DFT results

Compound; Symmetry; Case; Method; Remark; Result
non-crystalline Al25O62.5Si12.5; -; Al-site Ga, mean over sites; DFT-HSE06; "this method failed its lab check; a learned potential made the glass; HSE06 spreads holes too much in silica"; "transition level above valence band (0/-1) 5.16 eV; transition level below conduction band (0/-1) 0.57 eV; transition level above valence band (-1/-2) 4.19 eV; transition level below conduction band (-1/-2) 1.55 eV; transition level above valence band (0/-2) 4.68 eV; transition level below conduction band (0/-2) 1.06 eV"
C12H9InO6; Pmc21, #26; -; r²SCAN+rVV10; -; density 2.27 g/cm³